Computed values

* CaIrF6 (R-3), (0001) surface: DFT (r2SCAN) (remark: perhaps lowered by a distortion) surface formation energy 0.51 J/m²
* ilmenite NiTiO3 (R-3), (0001) surface, ending in Ni over 3 O: r2SCAN+U surface formation energy 1.16 J/m²
* GaAs/InGaP (In fraction 0.4375) interface on a (110) GaAs substrate: HSE06+SOC electron barrier from the first layer into the second layer 0.173 eV, hole barrier from the first layer into the second layer 0.464 eV, calculated bandgap of the first layer 1.30 eV, calculated bandgap of the second layer 1.94 eV
* Ni3Ir (Pm-3m): DFT (r2SCAN) real part ε$_1$ of the complex permittivity for 633 nm light -16, imaginary dielectric function ε$_2$(633 nm) 28